First-principles data

Calculations on Cu3SbTe4 in P-43m with r2SCAN+D4 yield a mean density of states in a window of roughly ±0.4 eV centred on EF of 0.398 states/eV per atom.
Calculations on C6H19N4O7P in P2_1 with r2SCAN+rVV10 yield a hull distance of 80 meV/atom, an atomization energy per atom of 4.32 eV atom⁻¹ and a mass per unit volume of 1.63 g cm⁻³.
Calculations on the (010) surface of YPd3Ag2Hg in Cmmm with DFT (r2SCAN) yield a WF of 4.2 eV.
Calculations on Mg on the Ga site (Mg_Ga) in zinc gallium oxide in Imma (at (0, 0, 0), Wyckoff 4a) with r2SCAN with HSE06 band edges (remark: further charges may be stable) yield a (0/-1) charge transition level above the VBM of 0.76 eV and a (0/-1) charge transition level below the CBM of 2.60 eV.
Calculations on paraelectric LiNbO3 in R-3c with DFT (r2SCAN) yield a shear modulus of 103 GPa, an elastic modulus (E) of 254 GPa, a Poisson's ratio of 0.23, a mass per unit volume of 4.62 g cm⁻³, a bulk modulus (K) of 159 GPa and a universal anisotropy index (5G_V/GR + KV/KR − 6) of 0.42. Experimentally, LiNbO3 (R3c) has a shear modulus of 68 GPa, a Young's modulus of 170 GPa and a Poisson's ratio of 0.25. Experimentally, LiNbO3 (trigonal 3m, R3c) has a density of 4.64 g/cm³ (single crystal). Experimentally, LiNbO3 (trigonal, R3c) has a bulk modulus of 117.38 GPa (single crystal, 298 K, Hill average of single-crystal constants, adiabatic, ultrasonic pulse).
With r2SCAN+rVV10, we obtain for Rb2CrAs2 in Ibam a Rb-site Vzz of -2.98 ×10²¹ V/m², a quadrupole asymmetry parameter for rubidium of 0.26, a Rb quadrupolar coupling magnitude of 9.63 MHz, a max. NQR freq. (Rb) of 4.87 MHz, a Cr-site Vzz of -3.46 ×10²¹ V/m² and a quadrupole asymmetry parameter for chromium of 0.06.
Calculations on LaScPt2Zn in F222 with DFT (r2SCAN) yield a V/N of 21 Å³ per atom.
Calculations on SrZr4Se8 in R-3m with r2SCAN+rVV10 yield a theoretical energy gap of 0.0 eV.
With hybrid DFT (HSE06), we obtain for a Ga–N defect pair (Ga_i–N_O) in beta-gallium sesquioxide a (+2/0) charge transition level above the VBM of 4.15 eV and a (+2/0) charge transition level below the CBM of 0.03 eV.
With r2SCAN+U, we obtain for inverse spinel nickel(II) aluminate in Imma a Ni-site Vzz of 1.94 ×10²¹ V/m², a quadrupole asymmetry parameter for nickel of 0.08, a Ni quadrupolar coupling magnitude of 7.59 MHz and a max. NQR freq. (Ni) of 3.80 MHz.
Calculations on Cs3Y2NpTe6 in C2/m with r2SCAN+rVV10 yield an Y-site Vzz of 0.36 ×10²¹ V/m² and a quadrupole asymmetry parameter for yttrium of 0.54.
With hybrid DFT (HSE06), we obtain for a H–N defect pair (H_i–N_P) in indium monophosphide an E_bind ((N_P-H_i)^• from N_P^× + H_i^•, positive means attraction) of 1.25 eV and an E_bind ((N_P-H_i)^× from N_P^× + H_i^• + e⁻, positive means attraction) of 1.30 eV.
Calculations on Cu3Al in P6_3/mmc (under biaxial strain of -2.25% in the (10-10) plane) with DFT (r2SCAN) (remark: doubtful) yield a strain energy of 9.953 meV/atom.
With optB88-vdW, we obtain for SnSi2CGe2 in Imm2 a mean density of states in a window of roughly ±0.2 eV centred on EF of 0.216 states/eV per atom.
With r2SCAN+rVV10, we obtain for In(101) on top of cubic CdS(110) a shortest film–substrate distance of 2.62 Å and a dipole-induced potential shift at the interface of -0.96 eV.
With r2SCAN+rVV10, we obtain for Pmc21 ScAlN2(010) [wurtzite (10-10)] on Fm-3m CdF2(111) a separation work of 1.66 J/m², a shortest film–substrate distance of 2.15 Å and a dipole-induced potential shift at the interface of -1.60 eV.